Calculated properties

formula, symmetry, case, theory, result
Ta2NiOs3Rh2, P-4m2, "(113) surface, no spin", r2SCAN meta-GGA, surface energy σ 3.0 J m⁻²
InMo4S8, F-43m, -, r2SCAN meta-GGA, net magnetization 0.048 T
HfNiPdPt, Pmmm, -, r2SCAN meta-GGA, orbital-resolved DOS at EF for Hf 5d (eV⁻¹ per Hf atom) 0.072; orbital-resolved DOS at EF for Ni 3d (eV⁻¹ per Ni atom) 0.086; orbital-resolved DOS at EF for Pd 4d (eV⁻¹ per Pd atom) 0.027; orbital-resolved DOS at EF for Pt 5d (eV⁻¹ per Pt atom) 0.026
double perovskite Ba2ErSbO6, -, -, r2SCAN meta-GGA, barium electric field gradient (Vzz) 0.00 ×10²¹ V/m²; erbium electric field gradient (Vzz) 0.00 ×10²¹ V/m²; antimony electric field gradient (Vzz) 0.00 ×10²¹ V/m²; oxygen electric field gradient (Vzz) 6.69 ×10²¹ V/m²; O-site field-gradient asymmetry parameter 0.00; magnitude of CQ(O) 4.14 MHz
TiTaCrRh, F-43m, -, r2SCAN meta-GGA, shortest Ta–Cr bond length 2.67 Å; shortest Ti–Cr bond length 2.67 Å; shortest Ti–Rh bond length 2.67 Å
ScV2Al20, Fd-3m, -, r2SCAN meta-GGA, plasma energy ħω_p 2.61 eV; RMS Fermi velocity 3.71 ×10⁵ m/s; product of electrical resistivity ρ and carrier mean free path λ 29.9 ×10⁻¹⁶ Ω m²
TlW2MoO8, P-3m1, -, r2SCAN+U, mean atoms-in-molecules (AIM) basin volume for Tl 28.6 Å3; mean atoms-in-molecules (AIM) basin volume for W 11.9 Å3; mean atoms-in-molecules (AIM) basin volume for Mo 12.4 Å3; mean atoms-in-molecules (AIM) basin volume for O 18.0 Å3
Y3RuAl3Ge2, P-62m, -, r2SCAN meta-GGA, V/N 20 Å³ per atom